DFT results

formula	space group	system	functional	remark	result
NdPdTl	P-62m	-	DFT (r2SCAN)	-	interband ε2 (3 eV) 17; interband ε2 (5 eV) 6.6
MgHfPd2	Fm-3m	-	AM05	-	density of states within about 0.2 eV of the Fermi level 0.576 states/eV per atom; mean Fermi velocity 6.049 10⁵ m/s
ScGa2AlN4	I-4	-	GAM	-	mean electronic relative permittivity 5.676; long-wavelength refractive index (mean over directions) 2.382; birefringence (extraordinary less ordinary index) 0.005
Sc2Ti2O7	Fd-3m	-	DFT (r2SCAN)	-	density 4.20 g/cm³; cohesive energy 6.88 eV/atom
NiPSe3	C2/m	(130) slab, 2 Se termination above Se, from the bulk band edges	hybrid DFT (HSE06)	-	surface ionization energy 6.2 eV
SrZn3In9	C2/m	-	DFT (r2SCAN)	-	states at the Fermi level per eV per atom of its element (Sr 4d) 0.32; states at the Fermi level per eV per atom of its element (Zn 3d) 0.009; states at the Fermi level per eV per atom of its element (In 5s) 0.11; states at the Fermi level per eV per atom of its element (In 5p) 0.32
BaAu4Ga2Al	R-3m	-	DFT (r2SCAN)	-	interband ε2 (0.5 eV) 48; interband ε2 (0.75 eV) 56; interband ε2 (1 eV) 42; interband ε2 (1.25 eV) 31; interband ε2 (1.5 eV) 26; interband ε2 (2 eV) 21
P4/mmm TiAl(110) on P42/mnm ZnSb2O6(100)	-	-	r2SCAN+rVV10	-	shortest distance across 1.79 Å; interface dipole -1.96 eV
RbMnZrF7	Cmcm	-	r2SCAN+U	-	elastic constant (C11) 153 GPa; elastic constant (C12) 43.1 GPa; elastic constant (C13) 32.1 GPa; elastic constant (C22) 92.1 GPa; elastic constant (C23) 32.7 GPa; elastic constant (C33) 158 GPa
wurtzite GaN	P6_3mc	interstitial Cr atom, in the growth that favours it most	r2SCAN with HSE06 band edges	further charges may be stable	formation energy with Fermi level at valence band top (charge +3) 0.40 eV; formation energy with Fermi level at valence band top (charge +2) 2.02 eV; formation energy with Fermi level at valence band top (charge +1) 4.40 eV
CuInTeS	R3m	positive charge carriers (holes)	r2SCAN + SOC	The undoped crystal's own electrons and holes change the coefficient by 10 μV/K or more up to 10²¹ per cm³ at 300 K, up to 10²¹ at 600 K and up to 10²¹ at 900 K, and the second set's often at heavier doping and lower temperature too. Those values, of which some even have their sign reversed, hang on the overlap, and on giving electrons and holes the same relaxation time. r2SCAN can close a real gap. HSE06 gives these bands no gap	Seebeck coefficient at 900 K (doping 1e+18 per cm³) -36 μV/K; Seebeck coefficient at 900 K (doping 1e+19 per cm³) -36 μV/K; Seebeck coefficient at 900 K (doping 1e+20 per cm³) -32 μV/K; Seebeck coefficient at 900 K (doping 1e+21 per cm³) 21 μV/K
AlScZr2	P4mm	-	LAK	-	density of states within about 0.2 eV of the Fermi level 0.850 states/eV per atom; mean Fermi velocity 2.904 10⁵ m/s